{"compound": "FeAl", "space_group": "Imma", "system": "at 6 GPa", "method": "PBEsol", "lowest zone-center optical phonon frequency (negative if imaginary) [1/cm]": 132.7}
{"compound": "CsCl-type ruthenium monosilicide", "system": "shear strain of +3.38% between the [110] and [001] directions", "method": "PBEsol", "lowest zone-center optical phonon frequency (negative if imaginary) [1/cm]": 199.8}